Calculated properties

formula & symmetry & theory & result \\
\hline
CoNi3Si4 & Pm & GFN1-xTB (tight binding) & conventional cell volume 106.4 Å³; number of formula units Z 1 \\
γ-TeO$_{2}$ & - & HSE06 & cell volume V 196.6 Å³; number of formula units Z 4 \\
HP1-SiS2 & P21/c & HSE06+D3 & volume of the conventional unit cell 287.4 Å³; number of atoms in the cell 12 \\
defect chalcopyrite Al$_{2}$CdTe$_{4}$ & I$\bar{4}$ & HSE06 & cell volume 462.3 Å³; number of formula units Z 2 \\
ordered Co$_{2}$WSi$_{0.5}$Ge$_{1.5}$ & Amm2 & r²SCAN+rVV10 & cell volume V 258.0 Å³; number of atoms in the cell 20; volume per atom 12.90 Å³ \\
In3AlPAs3 & P3m1 & GFN1-xTB (tight binding) & unit cell volume 204.8 Å³; number of formula units Z 1; volume per atom 25.60 Å³ \\
Au$_{3}$Ni$_{4}$Cr & I4/mmm & PBEsol & unit-cell volume (Z = 2) 209.6 Å³ \\
Sn$_{8}$Ni$_{9}$Hf$_{8}$ & F$\bar{4}$3m & r2SCAN & volume of the conventional unit cell 1815 Å³; number of formula units Z 4 \\